r2SCAN gives Sr3WN4 (space group Pmn21) an energy spacing of the two uppermost valence bands of 0.06 eV.
r2SCAN+rVV10 predicts that NaCl-type mercury polonide has a Hg–Po nearest-neighbor distance of 3.10 angstrom.